{"formula": "orthorhombic ordered Cs0.5Li0.5PuSe2", "sg": "Cmcm", "xc": "r2SCAN+rVV10", "electron effective mass m* [mₑ]": 13.00}
{"formula": "cubic AlHfIrMg", "sg": "F-43m", "xc": "PBEsol+D3(BJ)-ATM", "electron effective mass m* [mₑ]": 1.24}